In₂Al₃As₂Sb₃ (R3m, #160) by GW (G₀W₀@r2SCAN) (remark: doubtful: the result may have an error that comes from the set-up or the analysis) → calculated smallest direct gap 1.045 eV
BaCrN₃ (P2₁/m, #11) by r2SCAN → states at the Fermi level per eV per atom of its element (Ba 5d) 0.027, states at the Fermi level per eV per atom of its element (Cr 3d) 0.24, states at the Fermi level per eV per atom of its element (N 2p) 0.087